DFT results

## CoNi₉Sb₂ (#123)
r2SCAN results
antimony 5p occupation number per atom: 3.6
centre of gravity of the occupied Sb 5p states with respect to the Fermi energy: -5.53 eV

## C₄H₆MnN₆O₃ (#14)
r2SCAN+rVV10 results
nitrogen 2p occupation number per atom: 3.5
normalized first moment of the occupied N 2p projected density of states about the VBM: -4.51 eV
hydrogen 1s occupation number per atom: 0.4
normalized first moment of the occupied H 1s projected density of states about the VBM: -8.56 eV

## MnPd₁₄Sn (#123)
r2SCAN results
tin 5p occupation number per atom: 2.5
centre of gravity of the occupied Sn 5p states with respect to the Fermi energy: -4.34 eV

## Cu₃Bi (#221)
r2SCAN results
copper 3d occupation number per atom: 9.8
centre of gravity of the occupied Cu 3d states with respect to the Fermi energy: -3.12 eV
bismuth 6s occupation number per atom: 1.8
centre of gravity of the occupied Bi 6s states with respect to the Fermi energy: -11.46 eV
bismuth 6p occupation number per atom: 3.9
centre of gravity of the occupied Bi 6p states with respect to the Fermi energy: -4.18 eV

## Rh₅Ga₂Sb (#55)
r2SCAN results
rhodium 4d occupation number per atom: 8.4
centre of gravity of the occupied Rh 4d states with respect to the Fermi energy: -2.58 eV
gallium 4s occupation number per atom: 1.1
centre of gravity of the occupied Ga 4s states with respect to the Fermi energy: -7.35 eV
gallium 4p occupation number per atom: 2.0
centre of gravity of the occupied Ga 4p states with respect to the Fermi energy: -3.98 eV

## DyRhIn (P-62m)
r2SCAN results
indium 5p occupation number per atom: 2.1
centre of gravity of the occupied In 5p states with respect to the Fermi energy: -2.64 eV

## SmYb₄O(BO₃)₃ (#8)
r2SCAN results
samarium 5d occupation number per atom: 1.2
normalized first moment of the occupied Sm 5d projected density of states about the VBM: -6.98 eV
ytterbium 5d occupation number per atom: 0.9
normalized first moment of the occupied Yb 5d projected density of states about the VBM: -7.31 eV
ytterbium 4f occupation number per atom: 13.8
normalized first moment of the occupied Yb 4f projected density of states about the VBM: -0.16 eV

## NaTl₃Cl₆ (#14)
r2SCAN+rVV10 results
thallium 6s occupation number per atom: 1.6
normalized first moment of the occupied Tl 6s projected density of states about the VBM: -3.21 eV
thallium 6p occupation number per atom: 0.9
chlorine 3p occupation number per atom: 5.5
normalized first moment of the occupied Cl 3p projected density of states about the VBM: -1.63 eV

## Pd₅InAl₂ (#139)
r2SCAN results
palladium 4d occupation number per atom: 9.4
centre of gravity of the occupied Pd 4d states with respect to the Fermi energy: -3.42 eV
indium 5s occupation number per atom: 1.1
centre of gravity of the occupied In 5s states with respect to the Fermi energy: -6.17 eV
indium 5p occupation number per atom: 1.9
centre of gravity of the occupied In 5p states with respect to the Fermi energy: -3.66 eV

## TiRh₂ (#62)
r2SCAN results
titanium 3d occupation number per atom: 2.7
centre of gravity of the occupied Ti 3d states with respect to the Fermi energy: -2.72 eV
rhodium 4d occupation number per atom: 8.3
centre of gravity of the occupied Rh 4d states with respect to the Fermi energy: -2.91 eV

## TaSb (P4/nmm)
r2SCAN+rVV10 results
tantalum 5d occupation number per atom: 4.2
centre of gravity of the occupied Ta 5d states with respect to the Fermi energy: -2.73 eV
antimony 5s occupation number per atom: 1.6
centre of gravity of the occupied Sb 5s states with respect to the Fermi energy: -9.91 eV
antimony 5p occupation number per atom: 3.3
centre of gravity of the occupied Sb 5p states with respect to the Fermi energy: -4.01 eV

## LaRh4Cu (P-6m2)
r2SCAN results
copper 3d occupation number per atom: 9.7
centre of gravity of the occupied Cu 3d states with respect to the Fermi energy: -2.81 eV

## NbCuZnIn (Pmmm)
r2SCAN results
niobium 4d occupation number per atom: 4.8
centre of gravity of the occupied Nb 4d states with respect to the Fermi energy: -1.73 eV
copper 3d occupation number per atom: 9.7
centre of gravity of the occupied Cu 3d states with respect to the Fermi energy: -2.79 eV
zinc 3d occupation number per atom: 9.9
centre of gravity of the occupied Zn 3d states with respect to the Fermi energy: -7.17 eV

## CoSn-type iron monostannide
r2SCAN results
iron 3d occupation number per atom: 6.8
centre of gravity of the occupied Fe 3d states with respect to the Fermi energy: -2.79 eV
tin 5s occupation number per atom: 1.5
centre of gravity of the occupied Sn 5s states with respect to the Fermi energy: -7.93 eV
tin 5p occupation number per atom: 2.8
centre of gravity of the occupied Sn 5p states with respect to the Fermi energy: -3.63 eV

## lutetium sesquioxide (#167)
r2SCAN results
lutetium 5d occupation number per atom: 1.2
normalized first moment of the occupied Lu 5d projected density of states about the VBM: -2.48 eV
lutetium 4f occupation number per atom: 14
normalized first moment of the occupied Lu 4f projected density of states about the VBM: -1.56 eV
oxygen 2p occupation number per atom: 4.9
normalized first moment of the occupied O 2p projected density of states about the VBM: -1.89 eV

## Ni15IrGe4 (P4/mmm)
r2SCAN results
nickel 3d occupation number per atom: 8.8
centre of gravity of the occupied Ni 3d states with respect to the Fermi energy: -2.13 eV
iridium 5d occupation number per atom: 8.0
centre of gravity of the occupied Ir 5d states with respect to the Fermi energy: -3.61 eV
germanium 4s occupation number per atom: 1.5
centre of gravity of the occupied Ge 4s states with respect to the Fermi energy: -9.91 eV

## K₅TlMo₄O₁₆ (#10)
r2SCAN results
molybdenum 4d occupation number per atom: 3.5
normalized first moment of the occupied Mo 4d projected density of states about the VBM: -3.35 eV
oxygen 2p occupation number per atom: 4.8
normalized first moment of the occupied O 2p projected density of states about the VBM: -1.70 eV

## ZrTa2Ga (Cmcm)
r2SCAN results
gallium 4p occupation number per atom: 2.5
centre of gravity of the occupied Ga 4p states with respect to the Fermi energy: -2.18 eV

## NdMoO₄Br (#2)
r2SCAN results
neodymium 5d occupation number per atom: 1.2
normalized first moment of the occupied Nd 5d projected density of states about the VBM: -3.59 eV
molybdenum 4d occupation number per atom: 3.4
normalized first moment of the occupied Mo 4d projected density of states about the VBM: -5.17 eV
oxygen 2p occupation number per atom: 4.7
normalized first moment of the occupied O 2p projected density of states about the VBM: -3.51 eV

## YAgIn₂ (#123)
r2SCAN results
yttrium 4d occupation number per atom: 2.3
centre of gravity of the occupied Y 4d states with respect to the Fermi energy: -1.87 eV
silver 4d occupation number per atom: 9.8
centre of gravity of the occupied Ag 4d states with respect to the Fermi energy: -4.78 eV
indium 5s occupation number per atom: 1.2
centre of gravity of the occupied In 5s states with respect to the Fermi energy: -5.38 eV

## Ca7Sn2GeN2 (Cmmm)
r2SCAN results
tin 5s occupation number per atom: 1.6
centre of gravity of the occupied Sn 5s states with respect to the Fermi energy: -7.65 eV
tin 5p occupation number per atom: 3.6
centre of gravity of the occupied Sn 5p states with respect to the Fermi energy: -2.40 eV
germanium 4s occupation number per atom: 1.7
centre of gravity of the occupied Ge 4s states with respect to the Fermi energy: -7.61 eV

## RbK2BiI6 (R3)
r2SCAN+rVV10 results
bismuth 6p occupation number per atom: 2.2
iodine 5p occupation number per atom: 5.5
normalized first moment of the occupied I 5p projected density of states about the VBM: -0.74 eV

## Ca₄AgGa (#123)
r2SCAN results
silver 4d occupation number per atom: 9.9
centre of gravity of the occupied Ag 4d states with respect to the Fermi energy: -4.98 eV
gallium 4s occupation number per atom: 1.7
centre of gravity of the occupied Ga 4s states with respect to the Fermi energy: -5.78 eV
gallium 4p occupation number per atom: 3.1
centre of gravity of the occupied Ga 4p states with respect to the Fermi energy: -1.36 eV

## Sc₄GeTe₂Se (#10)
r2SCAN results
scandium 3d occupation number per atom: 1.9
centre of gravity of the occupied Sc 3d states with respect to the Fermi energy: -2.78 eV
germanium 4s occupation number per atom: 1.4
centre of gravity of the occupied Ge 4s states with respect to the Fermi energy: -8.87 eV
germanium 4p occupation number per atom: 3.5
centre of gravity of the occupied Ge 4p states with respect to the Fermi energy: -2.33 eV